| Crystal | Symmetry | Theory | Mo 4d contribution to N(EF) in states per eV per Mo atom | Fe 3d contribution to N(EF) in states per eV per Fe atom |
|---|---|---|---|---|
| FeMo₅ | Cmmm | DFT (r2SCAN) | 0.56 | 0.52 |